Computed values

With HSE06, we obtain for MoNi2Al (P4/mmm, tetragonal) a unit-cell volume of 48.59 Å³ and a number of formula units Z of 1. With r2SCAN+rVV10, we obtain for MnO(H2AsO4)(OH) (P21) a unit-cell volume (22 atoms) of 209.0 Å³ and a volume per atom of 9.500 Å³. With rVV10, we obtain for PdNb2Se5S (Cm, monoclinic) a unit-cell volume of 405.3 Å³ and a number of formula units Z of 2. With optB86b-vdW, we obtain for ZrTeBr6 (C2, monoclinic) a unit-cell volume (Z = 2) of 555.8 Å³.